Computed values

1. HfTiNbRh (P4mm, no. 99): r2SCAN reflectance at 450 nm 49 %, reflectance at 550 nm 56 %, reflectance at 633 nm 63 %, reflectance at 650 nm 63 %
2. Ag2InF6 (P42/mnm): HSE06 theoretical bandgap Eg for a single spin orientation 4.11 eV
3. RuPt (Pmma, no. 51): PBEsol+DMFT largest local d moment surviving at long times in the paramagnet 0.298 μB, largest instantaneous d-shell magnetic moment 1.631 μB, quasiparticle mass enhancement 1.212
4. VAsO4 (P21/c), at 300 K: r2SCAN 3rd-order/2nd-order force ratio in percent for thermal displacements with classical statistics 16, four-phonon share of heat-carrying phonon scattering in per cent 34, percentage of lattice thermal conductivity from wave-like tunnelling 41
5. orthorhombic perovskite TmFeO3: r2SCAN+U (remark: 4f moments left out) slope of ln(magnetic moment) vs. ln(volume) 0.13, hydrostatic bulk modulus 198 GPa
6. La16OsO16Se3S8 (Cm, no. 8): r2SCAN V/N 21 Å³ per atom
7. Ag2CuAu3 (P3m1): PET-MAD-S 1.6 (machine-learned potential) elastic constant C44 23.53 GPa, Hill-averaged Poisson ratio 0.387, speed of sound (longitudinal, polycrystalline) 3.298 km/s, vt (polycrystal) 1.419 km/s, Debye temperature from elastic constants 186.6 K
8. BaSb2 (P2_1/m, no. 11): r2SCAN + SOC (remark: The undoped crystal's own electrons and holes change the coefficient by 10 μV/K or more up to 10²⁰ per cm³ at 300 K, up to 10²⁰ at 600 K and up to 10²⁰ at 900 K, and the second set's often at heavier doping and lower temperature too. Those values, of which some even have their sign reversed, hang on the overlap, and on giving electrons and holes the same relaxation time. r2SCAN can close a real gap. HSE06 gives these bands no gap) intrinsic Seebeck coefficient along the least conductive principal axis at room temperature -82 μV K⁻¹, intrinsic Seebeck coefficient along the least conductive principal axis at 600 K -85 μV K⁻¹, intrinsic Seebeck coefficient along the least conductive principal axis at 900 K -60 μV K⁻¹
9. MgCd4S4Se (Imm2, no. 44): PBEsol formation energy -0.8 eV/atom
10. Sc10Ge3Te3 (P-62m, no. 189): r2SCAN electric field gradient Vzz at Ge 5.79 ×10²¹ V/m², electric field gradient asymmetry η at the germanium nucleus 0.43, magnitude of e²qQ/h at the Ge site 27.4 MHz, max. NQR freq. (Ge) 4.50 MHz, electric field gradient Vzz at Te 4.22 ×10²¹ V/m², electric field gradient asymmetry η at the tellurium nucleus 0.47
11. NaBeVS3 (Cmcm): r2SCAN spacing between the uppermost valence band and the next one of like spin 0.17 eV
12. Fe73B17Cr10 glass: r2SCAN (remark: a learned potential made the glass) ρ 7.260 g/cm3, average CN 12.295, average bond distance 2.499 angstrom, E_form 0.100 eV/atom
13. La2MgGa (P4/mmm, no. 123): r2SCAN per-atom electron population of the occupied La(5d) states 2.4, occupied La 5d band centre relative to EF -1.33 eV, per-atom electron population of the occupied La(4f) states 0.1, occupied La 4f band centre relative to EF -0.73 eV, per-atom electron population of the occupied Ga(4s) states 1.3, occupied Ga 4s band centre relative to EF -5.72 eV
14. Zr4AlC3 (P6_3/mmc, no. 194), Be(i): r2SCAN binding energy of a single interstitial Be atom 0.59 eV, partial atomic volume of a single added Be atom 0.1 Å3, net cell magnetic moment change ΔM for one added Be atom 0.00 μB
15. Sr2Cu2GaAlO7 (Ima2, no. 46): r2SCAN hole mass along the b-axis 2.7 m_e, c-axis hole mass mh,c 3.1 m_e, hole effective mass along the a axis 28 m_e
16. Th2Tl (I4/mcm): Ziman's formula (on r2SCAN's electron-phonon coupling, with PBEsol's spin-orbit correction) phonon-limited TCR at room temperature (r2SCAN, including any SOC correction) 0.339 % per K